YSe2S (space group Cmcm) was studied in vdW-DF3-opt2, where its unit cell volume equals 348.2 Å³ and its number of atoms in the cell equals 16.